First-principles data

We ran r2SCAN on monoclinic NaLiZn2F6 [C2/c, #15] and found that its hole mass (at 2° from the normal to the bc plane) is 2.0 m_e, its hole mass (along b) is 7.5 m_e and its hole mass (at 2° from c) is 10 m_e.

We ran r2SCAN on Li2ZnHfO4 [I-4m2] and found that its hole mass (in the ab plane) is 0.64 m_e.

We ran r2SCAN+U on rhombohedral Ba2FeWO6 [R-3m, #166] and found that its hole mass (in the ab plane) is 9.9 m_e and its hole mass (along c) is 22 m_e.

When monoclinic Cs2Cr2USe6 [C2/m, #12] is calculated with r2SCAN+rVV10, the hole mass (along b) is 2.8 m_e and the hole mass (along a) is 6.7 m_e.

When tetragonal YCmV2O8 [I-4m2, #119] is calculated with r2SCAN, the hole mass (in the ab plane) is 23 m_e and the hole mass (along c) is 6.1 m_e.

When trigonal Na2Ba6Mn2Ta2O17 [P-3m1, #164] is calculated with r2SCAN+U, the hole mass (in the ab plane) is 4.9 m_e and the hole mass (along c) is 8.7 m_e.

We ran r2SCAN+rVV10 on tetragonal Sr5TeSe4 [I4/m, #87] and found that its hole mass (in the ab plane) is 0.78 m_e and its hole mass (along c) is 0.86 m_e.

We ran r2SCAN+rVV10 on trigonal LiSrAlSb2 [P3m1, #156] and found that its hole mass (in the ab plane) is 0.33 m_e and its hole mass (along c) is 0.66 m_e.

We ran r2SCAN on trigonal CuCdZnF6 [P-31c, #163] and found that its hole mass (in the ab plane) is 16 m_e.

When AgScS2 [C2/m] is calculated with r2SCAN, the hole mass (along b) is 0.23 m_e, the hole mass (at 12° from the normal to the bc plane) is 0.55 m_e and the hole mass (at 12° from c) is 0.90 m_e.

We ran r2SCAN on Ag6RuF12 [R-3] and found that its hole mass (in the ab plane) is 17 m_e.

We ran r2SCAN+rVV10 on monoclinic RbCuInCl6 [C2, #5] and found that its hole mass (at 17° from a) is 8.2 m_e.

We ran r2SCAN on monoclinic PbGdAgS3 [C2/m, #12] and found that its hole mass (along b) is 0.39 m_e and its hole mass (along c) is 0.80 m_e.

When Ho3Tm5N8 [R-3m] is calculated with r2SCAN, the hole mass (in the ab plane) is 0.47 m_e and the hole mass (along c) is 0.48 m_e.

When Rb2NiO2 [I4/mmm] is calculated with r2SCAN+U, the hole mass (in the ab plane) is 3.1 m_e.

When rhombohedral Na6CoBr6Cl2 [R-3m, #166] is calculated with r2SCAN+U+rVV10, the hole mass (in the ab plane) is 2.6 m_e and the hole mass (along c) is 2.5 m_e.